Calculated properties

At the HSE06 level, amorphous 95SiO2–5TiO2 (mol%) (remark: a learned potential made the glass) shows a calculated bandgap with tail states of 5.72 eV.

According to r²SCAN, amorphous 91SiO2–9TiO2 (mol%) (remark: a learned potential made the glass) has a calculated bandgap with tail states of 4.410 eV.

According to HSE06, amorphous 62.4Al2O3–29.1SiO2–8.5Sc2O3 (mol%) (remark: a learned potential made the glass) has a calculated bandgap with tail states of 5.497 eV.

According to HSE06, amorphous Si68Sc14Mg10Al8 oxynitride with 23% N (remark: a learned potential made the glass) has a calculated bandgap with tail states of 4.369 eV.